{"compound": "FrMgCoF6", "space_group": "Imma", "method": "r2SCAN+U", "unsigned on-site spin magnetic moment (Co, w/ SOC) [Bohr magnetons]": 3.15}
{"compound": "Eu(IO3)2", "space_group": "C2/c", "method": "r2SCAN meta-GGA", "unsigned on-site spin magnetic moment (Eu, w/ SOC) [Bohr magnetons]": 6.63}
{"compound": "Ca2FePtO6", "space_group": "P21/c", "method": "r2SCAN meta-GGA", "unsigned on-site spin magnetic moment (Fe, w/ SOC) [Bohr magnetons]": 3.40}
{"compound": "Li2AcPuSe4", "space_group": "P2/m", "method": "r2SCAN+rVV10", "unsigned on-site spin magnetic moment (Pu, w/ SOC) [Bohr magnetons]": 4.65}
{"compound": "Mn2AsTe", "space_group": "P-6m2", "method": "r2SCAN meta-GGA", "unsigned on-site spin magnetic moment (Mn, w/ SOC) [Bohr magnetons]": 4.04}
{"compound": "Na2PuZr2S6", "space_group": "C2/m", "method": "r2SCAN meta-GGA", "unsigned on-site spin magnetic moment (Pu, w/ SOC) [Bohr magnetons]": 4.59, "unsigned on-site spin magnetic moment (Zr, w/ SOC) [Bohr magnetons]": 0.20}
{"compound": "ordered Hf0.5Zr0.5CoH3", "space_group": "Amm2", "method": "r2SCAN meta-GGA", "unsigned on-site spin magnetic moment (Co, w/ SOC) [Bohr magnetons]": 1.09}
{"compound": "MgFeRhPt", "space_group": "F-43m", "method": "r2SCAN meta-GGA", "unsigned on-site spin magnetic moment (Fe, w/ SOC) [Bohr magnetons]": 3.49, "unsigned on-site spin magnetic moment (Rh, w/ SOC) [Bohr magnetons]": 0.70, "unsigned on-site spin magnetic moment (Pt, w/ SOC) [Bohr magnetons]": 0.33, "net spin magnetisation including spin-orbit coupling [μB per formula unit]": 4.39}
{"compound": "Ca15NiIr4O24", "space_group": "C2", "method": "r2SCAN+U", "unsigned on-site spin magnetic moment (Ni, w/ SOC) [Bohr magnetons]": 1.66}
{"compound": "TaV4Mn5", "space_group": "P4/mmm", "method": "r2SCAN meta-GGA", "unsigned on-site spin magnetic moment (V, w/ SOC) [Bohr magnetons]": 1.95}
{"compound": "YbOsO3", "space_group": "Cmcm", "method": "r2SCAN meta-GGA", "unsigned on-site spin magnetic moment (Yb, w/ SOC) [Bohr magnetons]": 0.46, "unsigned on-site spin magnetic moment (Os, w/ SOC) [Bohr magnetons]": 0.61, "net spin magnetisation including spin-orbit coupling [μB per formula unit]": 0.51}
{"compound": "TlIn2UBr8", "space_group": "P2/m", "method": "r2SCAN+rVV10", "unsigned on-site spin magnetic moment (U, w/ SOC) [Bohr magnetons]": 1.84, "net spin magnetisation including spin-orbit coupling [μB per formula unit]": 1.81}
{"compound": "MnTe2", "space_group": "P-3m1", "method": "r2SCAN+rVV10", "unsigned on-site spin magnetic moment (Mn, w/ SOC) [Bohr magnetons]": 3.68, "unsigned on-site spin magnetic moment (Te, w/ SOC) [Bohr magnetons]": 0.20, "net spin magnetisation including spin-orbit coupling [μB per formula unit]": 3.20}
{"compound": "Hf2Cr3Si4", "space_group": "P21/c", "method": "r2SCAN meta-GGA", "unsigned on-site spin magnetic moment (Cr, w/ SOC) [Bohr magnetons]": 1.56}
{"compound": "CsTlMoBr6", "space_group": "P-31c", "method": "r2SCAN+U+rVV10", "unsigned on-site spin magnetic moment (Tl, w/ SOC) [Bohr magnetons]": 0.23, "unsigned on-site spin magnetic moment (Mo, w/ SOC) [Bohr magnetons]": 2.22, "net spin magnetisation including spin-orbit coupling [μB per formula unit]": 2.00}
{"compound": "Cu3MnTe2S2", "space_group": "Cmm2", "method": "r2SCAN meta-GGA", "unsigned on-site spin magnetic moment (Mn, w/ SOC) [Bohr magnetons]": 2.98, "net spin magnetisation including spin-orbit coupling [μB per formula unit]": 2.09}
{"compound": "MnInPuCl6", "space_group": "P-31c", "method": "r2SCAN+U+rVV10", "unsigned on-site spin magnetic moment (Mn, w/ SOC) [Bohr magnetons]": 4.49, "unsigned on-site spin magnetic moment (Pu, w/ SOC) [Bohr magnetons]": 4.55}
{"compound": "SrCuCrTe3", "space_group": "P21/m", "method": "r2SCAN+rVV10", "unsigned on-site spin magnetic moment (Cr, w/ SOC) [Bohr magnetons]": 3.20}
{"compound": "K2U2PuTe6", "space_group": "C2/m", "method": "r2SCAN+rVV10", "unsigned on-site spin magnetic moment (U, w/ SOC) [Bohr magnetons]": 2.34, "unsigned on-site spin magnetic moment (Pu, w/ SOC) [Bohr magnetons]": 4.77, "net spin magnetisation including spin-orbit coupling [μB per formula unit]": 9.65}
{"compound": "Ni3Rh2Ir2", "space_group": "C2/m", "method": "r2SCAN meta-GGA", "unsigned on-site spin magnetic moment (Rh, w/ SOC) [Bohr magnetons]": 0.30, "unsigned on-site spin magnetic moment (Ir, w/ SOC) [Bohr magnetons]": 0.22, "net spin magnetisation including spin-orbit coupling [μB per formula unit]": 2.63}
{"compound": "BaMn2Sb2", "space_group": "I4/mmm", "method": "r2SCAN+rVV10", "unsigned on-site spin magnetic moment (Mn, w/ SOC) [Bohr magnetons]": 4.12}
{"compound": "CsPbCo2Br8", "space_group": "R-3", "method": "r2SCAN+U+rVV10", "unsigned on-site spin magnetic moment (Co, w/ SOC) [Bohr magnetons]": 2.54, "net spin magnetisation including spin-orbit coupling [μB per formula unit]": 5.30}
{"compound": "ZrMnPt2", "space_group": "I-4m2", "method": "r2SCAN meta-GGA", "unsigned on-site spin magnetic moment (Zr, w/ SOC) [Bohr magnetons]": 0.16, "unsigned on-site spin magnetic moment (Mn, w/ SOC) [Bohr magnetons]": 3.90, "net spin magnetisation including spin-orbit coupling [μB per formula unit]": 3.85}
{"compound": "Na3Mn4Te6", "space_group": "C2/m", "method": "r2SCAN+rVV10", "unsigned on-site spin magnetic moment (Mn, w/ SOC) [Bohr magnetons]": 4.20}
{"compound": "TlGa2NpBr6", "space_group": "P21/c", "method": "r2SCAN+U", "unsigned on-site spin magnetic moment (Np, w/ SOC) [Bohr magnetons]": 3.65, "net spin magnetisation including spin-orbit coupling [μB per formula unit]": 3.88}
{"compound": "RuRh2Pt3", "space_group": "P21/m", "method": "r2SCAN meta-GGA", "unsigned on-site spin magnetic moment (Ru, w/ SOC) [Bohr magnetons]": 0.42}
{"compound": "Pu2BrCl5", "space_group": "Pm", "method": "r2SCAN+U", "unsigned on-site spin magnetic moment (Pu, w/ SOC) [Bohr magnetons]": 4.63, "net spin magnetisation including spin-orbit coupling [μB per formula unit]": 9.68}
{"compound": "V2FePtN", "space_group": "P4/mmm", "method": "r2SCAN meta-GGA", "unsigned on-site spin magnetic moment (V, w/ SOC) [Bohr magnetons]": 0.66, "unsigned on-site spin magnetic moment (Fe, w/ SOC) [Bohr magnetons]": 2.64, "net spin magnetisation including spin-orbit coupling [μB per formula unit]": 1.00}
{"compound": "CmSeI", "space_group": "Pmmn", "method": "r2SCAN+rVV10", "magnitude of the Cm spin magnetic moment with spin-orbit coupling [Bohr magnetons]": 6.58}
{"compound": "FeTe", "space_group": "Cmme", "method": "r2SCAN+rVV10", "unsigned on-site spin magnetic moment (Fe, w/ SOC) [Bohr magnetons]": 3.06}
{"compound": "Rb2LiTlBr5", "space_group": "Cmc21", "method": "r2SCAN+rVV10", "unsigned on-site spin magnetic moment (Tl, w/ SOC) [Bohr magnetons]": 0.20}
{"compound": "CsTlMoCl6", "space_group": "P312", "method": "r2SCAN+U+rVV10", "unsigned on-site spin magnetic moment (Mo, w/ SOC) [Bohr magnetons]": 1.49}